DFT results

PBEsol run on Ga₆N₂P₂BiSb (P1) finished: conventional cell volume = 230.8 Å³, number of formula units Z = 1
r2SCAN run on lanthanum gold aluminum silicide LaAuAlSi₂ (I4mm) finished: conventional cell volume (Z = 2) = 198.7 Å³
PET-OMat-S (machine-learned potential) run on vanadium iron silicide V₂FeSi (Fm3̄m) (remark: not the ground state) finished: conventional cell volume = 199.5 Å³, number of atoms in the cell = 16
PBEsol+SOC run on MgZrAuPd (F-43m) finished: conventional cell volume (Z = 4) = 281.6 Å³
PBEsol run on magnesium silver antimonide MgAgSb (F4̄3m) finished: conventional cell volume = 271.0 Å³, number of formula units Z = 4
r2SCAN run on ZrBi₃Ag₂NaS₈ (C2/m) finished: conventional cell volume (Z = 2) = 709.6 Å³, volume per atom = 23.65 Å³
r2SCAN+D3(BJ) run on SrBaH₃Br (C2/m) finished: conventional cell volume (24 atoms) = 469.2 Å³, volume per atom = 19.55 Å³
PBEsol run on WSO6 (P4/mmm) finished: conventional cell volume = 96.06 Å³, number of formula units Z = 1
PBE run on Fe₉Si₄C₂ (I4̄2m) finished: conventional cell volume = 303.0 Å³, number of formula units Z = 2
r2SCAN run on Ca-Mn-Ir compound Ca₂MnIr₂ (C2/c) finished: conventional cell volume (20 atoms) = 417.6 Å³
r2SCAN+D3(BJ) run on In₂TeSe (P6₃mc) finished: conventional cell volume = 262.6 Å³, number of formula units Z = 2, volume per atom = 32.83 Å³
SevenNet-0 (machine-learned potential) run on Ag-Al compound AgAl (P6̄m2) finished: conventional cell volume = 34.01 Å³, number of atoms in the cell = 2
SevenNet-0 (machine-learned potential) run on NaYSeTe (I212121) finished: conventional cell volume (Z = 4) = 547.1 Å³
PBEsol run on InPO₄ (P3₁21) finished: conventional cell volume = 252.7 Å³, number of atoms in the cell = 18
HSE06 run on Li₃SbNi₂O₆ (C2/m) finished: conventional cell volume = 223.9 Å³, number of formula units Z = 2
r2SCAN run on potassium titanium oxide KTiO₃ (P4mm) finished: conventional cell volume = 74.45 Å³, number of atoms in the cell = 5
LDA run on sodium dysprosium scandium selenide Na₂DyScSe₄ (R3̄m) finished: conventional cell volume (hexagonal axes, Z = 3) = 544.3 Å³
PBEsol run on K2TlIn3Br6 (C2) finished: conventional cell volume (24 atoms) = 834.7 Å³
MEAM (force field) run on Mn-Fe-Co compound MnFe₄Co₅ (P2/m) finished: conventional cell volume (Z = 1) = 115.4 Å³
PBEsol run on Mg-Ta-Rh compound MgTaRh₂ (I4/mmm) finished: conventional cell volume (Z = 2) = 120.1 Å³
PBEsol run on RhAgCuAl5 (P3m1) finished: conventional cell volume = 123.3 Å³, number of atoms in the cell = 8
PET-MAD-S 1.6 (machine-learned potential) run on tetragonal WO₃ (P4/ncc) finished: conventional cell volume (16 atoms) = 217.8 Å³
LDA run on Ti-Ta-Nb-Mo compound TiTaNbMo₃ (Cmm2) finished: conventional cell volume (Z = 2) = 188.6 Å³
optB88-vdW run on ZrCl4 (P2/c) finished: conventional cell volume (Z = 2) = 269.1 Å³